1. Au3Zr2Mg in P4/mmm: r²SCAN unit cell volume 113.0 Å³, number of formula units Z 1
2. tetragonal Heusler CoRh2Sb: r²SCAN unit cell volume (8 atoms) 117.9 Å³
3. HgZnPd4Ca4 in C2/m: PET-OMat-S (machine-learned potential) unit cell volume 451.3 Å³, number of formula units Z 2
4. Cd6S5Te in R3: HSE unit cell volume (hexagonal axes) 971.8 Å³, number of formula units Z 3
5. Ga2MgO2 in P3m1: r²SCAN unit cell volume 990.4 Å³, number of formula units Z 16
6. Nb4Mo3Ru in Pmmm: r²SCAN unit cell volume 131.5 Å³, number of formula units Z 1
7. PbAg5F8 in I-4: r²SCAN unit cell volume (Z = 2) 390.0 Å³, volume per atom 13.93 Å³
8. face-centered cubic Mo: GGA-PBE unit cell volume (4 atoms) 63.92 Å³, volume per atom 15.98 Å³
9. hexagonal GaP: r2SCAN+rVV10 unit cell volume 80.36 Å³, number of formula units Z 2
10. Ta2Cu in I4/mmm: HSE unit cell volume (Z = 2) 96.64 Å³
11. SrVMoO6 in P1: r2SCAN+U unit cell volume (9 atoms) 122.1 Å³
12. SnAu4La in P6/mmm: PET-OMat-S (machine-learned potential) unit cell volume 136.4 Å³, number of formula units Z 1, volume per atom 22.73 Å³